r²SCAN with HSE06 band edges predicts that Ca vacancy in titanite-type CaGe2O5 in C2/c has a zero-phonon energy for electron capture at a centre of charge -1 of 3.03 eV, a relaxation energy E_rel (electron capture, initial charge -1) of 1.29 eV, an average phonon energy ⟨ħω⟩ for electron trapping at a defect of charge -1 of 60 meV, a Huang–Rhys factor S (lower bound, electron capture, q = -1) of 21.3, a classical barrier for electron capture by multiphonon emission at a center of charge -1 of 0.59 eV and a luminescence band maximum for radiative capture of an electron by the defect with charge -1 of 1.74 eV.